Simulation summary

- orthorhombic Ni3Pt(010) surface (Pmmm, #47), terminated by half a plane of Ni over NiPt: r2SCAN E_vac − E_F 4.7 eV